DFT results

Compound	Theory	Remark	Allen–Feldman thermal conductivity κ_AF at room temperature [W/m·K]	300 K thermal diffusivity [mm²/s]
melt-quenched amorphous 66SnO2–25MgO–9SiO2 (mol%)	r2SCAN+rVV10	a learned potential made the glass; this method failed its lab check; its conductivities tend to be low	0.807	0.330